First-principles data

Hg3AsS4Cl [P63mc] was studied in r2SCAN, where its wavenumber of the most intense infrared band equals 203 cm⁻¹, its integrated molar absorption coefficient of the strongest IR band equals 682 km/mol, its IR intensity summed over all modes equals 2244 km/mol and its highest polar LO phonon frequency equals 383 cm⁻¹.
BiAgBaSe3 [P21/m] was studied in r2SCAN+rVV10 and r2SCAN, where its wavenumber of the most intense infrared band equals 102 cm⁻¹, its integrated molar absorption coefficient of the strongest IR band equals 472 km/mol, its IR intensity summed over all modes equals 1679 km/mol and its highest polar LO phonon frequency equals 181 cm⁻¹.
Within r2SCAN, AlLaBaO4 [P212121] is found to have a wavenumber of the most intense infrared band of 728 cm⁻¹, an integrated molar absorption coefficient of the strongest IR band of 539 km/mol, an IR intensity summed over all modes of 5415 km/mol and a highest polar LO phonon frequency of 808 cm⁻¹.
TiScLa2O6 [P21/c] was studied in r2SCAN+U and HSE06, where its wavenumber of the most intense infrared band equals 317 cm⁻¹, its integrated molar absorption coefficient of the strongest IR band equals 1511 km/mol, its IR intensity summed over all modes equals 11035 km/mol and its highest polar LO phonon frequency equals 676 cm⁻¹.
CdCs3Br5 [I4/mcm] was studied in r2SCAN+rVV10 and r2SCAN, where its wavenumber of the most intense infrared band equals 186 cm⁻¹, its integrated molar absorption coefficient of the strongest IR band equals 133 km/mol, its IR intensity summed over all modes equals 475 km/mol and its highest polar LO phonon frequency equals 206 cm⁻¹.
C6H12K2MnN8O16 [P-1] was studied in r2SCAN+U+rVV10 and HSE06, where its wavenumber of the most intense infrared band equals 3108 cm⁻¹, its integrated molar absorption coefficient of the strongest IR band equals 6908 km/mol, its IR intensity summed over all modes equals 38675 km/mol and its highest polar LO phonon frequency equals 3749 cm⁻¹.
Within r2SCAN+rVV10 and r2SCAN, InK3P2 [Ibam] is found to have a wavenumber of the most intense infrared band of 207 cm⁻¹, an integrated molar absorption coefficient of the strongest IR band of 776 km/mol, an IR intensity summed over all modes of 1807 km/mol and a highest polar LO phonon frequency of 286 cm⁻¹.
Within r2SCAN+rVV10 and r2SCAN, ruthenium tetracarbonyl [Ibam] is found to have a wavenumber of the most intense infrared band of 2002 cm⁻¹, an integrated molar absorption coefficient of the strongest IR band of 2884 km/mol, an IR intensity summed over all modes of 7569 km/mol and a highest polar LO phonon frequency of 2099 cm⁻¹.
SmKSe2 [R-3m] was studied in r2SCAN+rVV10 and r2SCAN, where its wavenumber of the most intense infrared band equals 131 cm⁻¹, its integrated molar absorption coefficient of the strongest IR band equals 616 km/mol, its IR intensity summed over all modes equals 844 km/mol and its highest polar LO phonon frequency equals 208 cm⁻¹.
Within r2SCAN+rVV10 and r2SCAN, ZnCa2SbAs [P21/m] is found to have a wavenumber of the most intense infrared band of 203 cm⁻¹, an integrated molar absorption coefficient of the strongest IR band of 403 km/mol, an IR intensity summed over all modes of 1568 km/mol and a highest polar LO phonon frequency of 290 cm⁻¹.
GdBaCl5 [C2/c] was studied in r2SCAN+rVV10 and HSE06, where its wavenumber of the most intense infrared band equals 123 cm⁻¹, its integrated molar absorption coefficient of the strongest IR band equals 226 km/mol, its IR intensity summed over all modes equals 1249 km/mol and its highest polar LO phonon frequency equals 288 cm⁻¹.
AgLaP4O12 [P21/c] was studied in r2SCAN, where its wavenumber of the most intense infrared band equals 1007 cm⁻¹, its integrated molar absorption coefficient of the strongest IR band equals 2144 km/mol, its IR intensity summed over all modes equals 13984 km/mol and its highest polar LO phonon frequency equals 1317 cm⁻¹.